Calculated properties

Within HSE06+SOC, holes in monoclinic GaAlO3 [C2/m] is found to have a Seebeck coefficient at 900 K and a carrier concentration of 1e+18 cm⁻³ of 828 μV/K, a Seebeck coefficient at 900 K and a carrier concentration of 1e+19 cm⁻³ of 630 μV/K, a Seebeck coefficient at 900 K and a carrier concentration of 1e+20 cm⁻³ of 432 μV/K and a Seebeck coefficient at 900 K and a carrier concentration of 1e+21 cm⁻³ of 233 μV/K.